PBE run on PdCrO2 (C2/m) finished: unit cell volume = 90.85 Å³, number of formula units Z = 2
PBEsol run on K2NaBi (P6_3/mmc) finished: unit cell volume (Z = 2) = 310.4 Å³